| Crystal | Symmetry | Method | Calculated Eg sampled on the k-grid (possibly larger than the full-zone gap, set to 0 when less than 0.1 eV) [eV] |
|---|---|---|---|
| CoBi2MnO6 | C2/c | PBE+U | 0.94 |